{"compound": "TlCdBO3", "space_group": "P2_13, no. 198", "method": "HSE06", "unit cell volume (Z = 4) [Å³]": 397.7}
{"compound": "Sc4BiAs2", "space_group": "Cmcm, no. 63", "method": "r2SCAN", "volume of the unit cell [Å³]": 647.1, "number of atoms in the cell": 28}
{"compound": "Mn2IrPtSn2", "space_group": "P-4m2, no. 115", "method": "PBEsol", "conventional cell volume [Å³]": 113.0, "number of formula units Z": 1}
{"compound": "Ga2SbTe3Se", "space_group": "Cm", "method": "HSE06", "unit cell volume (14 atoms) [Å³]": 431.9}